With mTASK, we obtain for Bi₂O₂Se in I4/mmm, #139 (r2SCAN-optimized structure) a calculated bandgap energy of 1.46 eV.